First-principles data

C₁₂H₁₆Cl₆N₂O₃ (P2/c, no. 13); r2SCAN+rVV10; energy above the ground-state hull 174 meV/atom; cohesive energy E_c 4.41 eV per atom; crystallographic density D_x 1.59 g/cm3
Sr2ZnPtO6 (P21/c); r²SCAN; crystallographic density D_x 7.11 g/cm3
Y3ScO6 (R-3), electrons; HSE06 with spin–orbit coupling; maximum power factor divided by relaxation time at 300 K 4.3 ×10¹⁰ W/(m K² s); maximum power factor divided by relaxation time at 600 K 12 ×10¹⁰ W/(m K² s); maximum power factor divided by relaxation time at 900 K 21 ×10¹⁰ W/(m K² s)
Pd₅InAs (palladium indium arsenide) (P4/mmm, no. 123), (112)-oriented surface; GGA-PBEsol; work function φ 4.83 eV
Sc4MgHfOs4 (P4/mmm); Meep, on r2SCAN; wire-grid polarization extinction ratio (PER) at 365 nm 38.1 dB; WGP transmittance T at λ = 365 nm 63 %
ScSbPo3 (R3m); HSE06+D3 (remark: without spin-orbit coupling); computed VBM–CBM gap 0.22 eV
Sr3BiAs (Pmmn), electrons; HSE06 with spin–orbit coupling; thermopower at 300 K for a doping level of 1e+18 cm⁻³ -303 uV/K; thermopower at 300 K for a doping level of 1e+19 cm⁻³ -172 uV/K; thermopower at 300 K for a doping level of 1e+20 cm⁻³ -87 uV/K; thermopower at 300 K for a doping level of 1e+21 cm⁻³ -61 uV/K
strontium iron tungstate (P-1, no. 2); r2SCAN+U; computed VBM–CBM gap 1.71 eV